Q: What does PBEsol+DMFT give for tetragonal Ca2Pd4AgSb3 [P-4m2]?
A: The linear specific heat coefficient γ is 12.06 mJ/(mol K²).

Q: What does DFT (r2SCAN) give for rhombohedral La3Rh8Pt [R-3m]?
A: The energy above the ground-state hull is 0.0 meV atom⁻¹, the cohesion energy is 5.71 eV/atom, the total DOS at the Fermi energy is 0.85 per eV per atom, the γ_band is 24.1 mJ/(mol K²), the density is 10.91 g cm⁻³ and the ΔEf with SOC is -0.626 eV/atom.

Q: What does DFT (r2SCAN) give for CsGdP4O12 [P21/c]?
A: The vibrational entropy S_vib at T = 50 K is 32 J/(mol K), the vibrational entropy S_vib at T = 100 K is 95 J/(mol K), the vibrational entropy S_vib at T = 200 K is 218 J/(mol K), the vibrational entropy S_vib at T = 298 K is 320 J/(mol K), the vibrational entropy S_vib at T = 600 K is 558 J/(mol K) and the vibrational entropy S_vib at T = 1000 K is 765 J/(mol K).

Task: estimate the DFT (r2SCAN) result for rhombohedral Mg4Pd3Cu [R-3m].
Answer: energy above the ground-state hull 20 meV atom⁻¹, cohesion energy 3.43 eV/atom, total DOS at the Fermi energy 0.33 per eV per atom, γ_band 6.24 mJ/(mol K²) and density 6.37 g cm⁻³

Task: estimate the DFT (r2SCAN) result for Ir2Ni [Immm].
Answer: lowest zone-centre optic mode frequency (negative when imaginary) 149.5 cm⁻¹, linear CTE α_avg (300 K) 7.337 ppm/K, Grüneisen γ(300 K) 2.339, Cp at 300 K 74.25 J/(mol K) and S(298.15 K) 100.38 J/(mol K)

Task: estimate the DFT (r2SCAN) result for Pd5TlSe [P4/mmm].
Answer: energy above the ground-state hull 3 meV atom⁻¹, cohesion energy 3.85 eV/atom, total DOS at the Fermi energy 0.45 per eV per atom, γ_band 7.49 mJ/(mol K²), density 11.47 g cm⁻³ and ΔEf with SOC -0.256 eV/atom

Q: What does DFT (r2SCAN) give for orthorhombic Ag3SbS4 [Pmn21]?
A: The CV at 50 K is 82.4 J/(mol K), the CV at 100 K is 130.4 J/(mol K), the CV at 200 K is 172.8 J/(mol K), the CV at 298 K is 186.4 J/(mol K), the CV at 600 K is 196.0 J/(mol K) and the CV at 1000 K is 198.4 J/(mol K).

Task: estimate the r2SCAN+rVV10 result for trigonal NbVCTe2 [P3m1].
Answer: energy above the ground-state hull 88 meV atom⁻¹, cohesion energy 5.39 eV/atom, total DOS at the Fermi energy 0.24 per eV per atom, γ_band 2.80 mJ/(mol K²), density 7.32 g cm⁻³ and ΔEf with SOC -0.507 eV/atom